Simulation summary

* NbTa2Ti2B6 (space group Cmmm): DFT (r2SCAN) stiffness matrix element C44 240 GPa, stiffness matrix element C55 273 GPa, stiffness matrix element C66 226 GPa
* PtBa2Sb2 (space group C2/m): r²SCAN+rVV10 stiffness matrix element C11 79.2 GPa, stiffness matrix element C12 26.6 GPa, stiffness matrix element C13 27.8 GPa, stiffness matrix element C22 81.6 GPa, stiffness matrix element C23 34.7 GPa, stiffness matrix element C33 73.8 GPa